First-principles data

PBEsol predicts that Co6Zn3Sn2Pb (space group Immm) (remark: another spin order may be lower) has a magnetic moment of 1.35 μB per formula unit. r2SCAN predicts that KTa3InSb4 (space group P6/mmm) has a magnetic moment of 0.00 μB per formula unit.